Compound  Symmetry  Theory  (e31,f²/ε)_max [GPa]
As4CsF13  I-4  r²SCAN  3.7